Computed values

crystal & symmetry & system & theory & result \\
\hline
TmCuW$_{2}$O$_{8}$ & P2/c & at 300 K & DFT-r2SCAN & cubic forces at classical thermal displacements percent of harmonic 16; four phonon percent of heat carrying phonons scattering 11; tunnelling percent of conductivity 26 \\
Li$_{3}$VO$_{4}$ & Pnma & at 600 K & DFT-r2SCAN & cubic forces at classical thermal displacements percent of harmonic 23; four phonon percent of heat carrying phonons scattering 14; tunnelling percent of conductivity 15 \\
LiNdP$_{4}$O$_{12}$ & C2/c & at 300 K & DFT-r2SCAN & cubic forces at classical thermal displacements percent of harmonic 13; four phonon percent of heat carrying phonons scattering 15; tunnelling percent of conductivity 10 \\
BaIn$_{2}$O$_{4}$ & P2$_{1}$/m & at 600 K & DFT-r2SCAN & cubic forces at classical thermal displacements percent of harmonic 23; four phonon percent of heat carrying phonons scattering 10; tunnelling percent of conductivity 14 \\
Ti$_{2}$Pd$_{2}$GaBi & I$\bar{4}$2d & at 300 K & DFT-r2SCAN & cubic forces at classical thermal displacements percent of harmonic 16; four phonon percent of heat carrying phonons scattering 4; tunnelling percent of conductivity 1 \\
Sr6AlIr2O12 & C2/m & at 300 K & DFT-r2SCAN & cubic forces at classical thermal displacements percent of harmonic 15; four phonon percent of heat carrying phonons scattering 9 \\
double perovskite Sr$_{2}$MnUO$_{6}$ & - & at 300 K & r²SCAN+U & cubic forces at classical thermal displacements percent of harmonic 15; four phonon percent of heat carrying phonons scattering 8; tunnelling percent of conductivity 14 \\
MgGa$_{2}$Te$_{2}$Se$_{2}$ & P1 & at 300 K & r²SCAN+rVV10 & cubic forces at classical thermal displacements percent of harmonic 19; four phonon percent of heat carrying phonons scattering 8; tunnelling percent of conductivity 1 \\
Cu$_{2}$Cr$_{3}$HfS$_{8}$ & Pmna & at 600 K & DFT-r2SCAN & cubic forces at classical thermal displacements percent of harmonic 26; four phonon percent of heat carrying phonons scattering 12; tunnelling percent of conductivity 7 \\
Cu$_{2}$NiSnO$_{4}$ & P2/m & at 600 K & r²SCAN+U & cubic forces at classical thermal displacements percent of harmonic 24; four phonon percent of heat carrying phonons scattering 24; tunnelling percent of conductivity 3 \\
LaZn$_{3}$As$_{3}$ & Pnma & at 300 K & DFT-r2SCAN & cubic forces at classical thermal displacements percent of harmonic 23; four phonon percent of heat carrying phonons scattering 8; tunnelling percent of conductivity 13 \\
VSe$_{3}$ & P2$_{1}$/m & at 300 K & r²SCAN+rVV10 & cubic forces at classical thermal displacements percent of harmonic 19; four phonon percent of heat carrying phonons scattering 7; tunnelling percent of conductivity 4 \\